DFT results

| Formula | Space group | System | measured | Theory | Result |
|---|---|---|---|---|---|
| α-UCdO4 | - | - | - | r²SCAN+U | theoretical density 9.10 g/cm³; energy above the convex hull of competing phases 20 meV atom⁻¹ |
| ZrGeTe | I4/mmm | - | ZrGeTe (tetragonal, P4/nmm): density 7.51 g/cm³ (directly measured, not X-ray) | DFT-r2SCAN | theoretical density 5.99 g/cm³; energy above the convex hull of competing phases 15 meV atom⁻¹; crystal binding energy relative to isolated atoms 4.82 eV/atom; N(E_F) 0.23 per eV per atom |
| Mn2CdO4 | I4_1/amd | - | - | r²SCAN+U | theoretical density 5.66 g/cm³; energy above the convex hull of competing phases -20 meV atom⁻¹ |
| NaTe | P63/mmc | - | - | r²SCAN+rVV10 | theoretical density 3.95 g/cm³; energy above the convex hull of competing phases 36 meV atom⁻¹; crystal binding energy relative to isolated atoms 2.63 eV/atom; N(E_F) 0.43 per eV per atom |
| Ir5CeGe2 | Immm | - | - | DFT-r2SCAN | theoretical density 15.57 g/cm³; energy above the convex hull of competing phases 59 meV atom⁻¹; crystal binding energy relative to isolated atoms 6.40 eV/atom; N(E_F) 0.66 per eV per atom |
| Cd2GeSiP4 | I-4 | - | - | DFT-r2SCAN | theoretical density 4.27 g/cm³; energy above the convex hull of competing phases 0 meV atom⁻¹; crystal binding energy relative to isolated atoms 3.26 eV/atom |
| CrZnSe2 | I-42d | - | - | DFT-PBE | theoretical density 4.76 g/cm³; energy above the convex hull of competing phases 190 meV atom⁻¹; crystal binding energy relative to isolated atoms 3.01 eV/atom; N(E_F) 0.44 per eV per atom |
| LuCsO2 | P6_3/mmc | - | LuCsO2 (phase not stated): density 7.8 g/cm³ | r²SCAN+rVV10 | theoretical density 8.05 g/cm³; energy above the convex hull of competing phases -25 meV atom⁻¹; crystal binding energy relative to isolated atoms 5.68 eV/atom |
| ZrNbC2 | P63/mmc | - | - | DFT-PBEsol | theoretical density 7.33 g/cm³; N(E_F) 0.63 per eV per atom |
| ScB3C3 | P6_3/mcm | - | - | r²SCAN+rVV10 | theoretical density 2.63 g/cm³; energy above the convex hull of competing phases 68 meV atom⁻¹; crystal binding energy relative to isolated atoms 6.96 eV/atom; N(E_F) 0.02 per eV per atom |
| Cs2NaLuF6 | Fm-3m | - | - | DFT-r2SCAN | theoretical density 5.32 g/cm³; energy above the convex hull of competing phases -32 meV atom⁻¹; crystal binding energy relative to isolated atoms 4.79 eV/atom |
| Hf3Ca2Sb2O13 | P-1 | no spin | - | DFT-r2SCAN | theoretical density 6.94 g/cm³; crystal binding energy relative to isolated atoms 6.16 eV/atom |